Calculated properties

- orthorhombic La3Mg2Pd3In in No. 38: DFT (r2SCAN) DOS at E_F 0.67 per eV per atom
- Ag6CdTe4 in I-42m: r2SCAN+rVV10 DOS at E_F 0.007 per eV per atom
- monoclinic NiCo2Se4 in No. 12: DFT (r2SCAN) DOS at E_F 0.33 per eV per atom
- cubic V6WAl in No. 200: DFT (r2SCAN) DOS at E_F 0.91 per eV per atom
- hexagonal Zr3PdAl3Ge2 in No. 189: DFT (r2SCAN) DOS at E_F 0.56 per eV per atom
- tetragonal Ir2ZnIn in No. 123: DFT (r2SCAN) DOS at E_F 0.24 per eV per atom
- tetragonal Nb2MnCo9 in No. 123: DFT (r2SCAN) DOS at E_F 0.70 per eV per atom
- Y5Zn2Bi in I4/mcm: DFT (r2SCAN) DOS at E_F 0.63 per eV per atom
- trigonal HgGaBr in No. 156: r2SCAN+rVV10 DOS at E_F 0.011 per eV per atom
- monoclinic Ti2Te2S in No. 11: DFT (r2SCAN) DOS at E_F 0.44 per eV per atom
- tetragonal HfZrAgAu in No. 99: DFT (r2SCAN) DOS at E_F 0.51 per eV per atom
- orthorhombic Rh6Al5Si in No. 71: DFT (r2SCAN) DOS at E_F 0.33 per eV per atom
- monoclinic Nb5Ru6Ga in No. 12: DFT (r2SCAN) DOS at E_F 0.72 per eV per atom
- hexagonal diamond Sn: DFT (r2SCAN) DOS at E_F 0.020 per eV per atom
- MoCo2 in Cmcm: DFT (r2SCAN) DOS at E_F 0.55 per eV per atom
- orthorhombic Dy5Ni2In4 in No. 55: DFT (r2SCAN) DOS at E_F 0.63 per eV per atom